Task: estimate the r²SCAN+rVV10 result for CsLiSrBr4 (space group P21/m).
Answer: hole mass (along b) 0.51 m_e, hole mass (at 5° from a) 7.2 m_e and hole mass (at 5° from the normal to the ab plane) 19 m_e

Q: What does r2SCAN give for Y6RhO12 (space group R-3)?
A: The hole mass (in the ab plane) is 6.8 m_e and the hole mass (along c) is 14 m_e.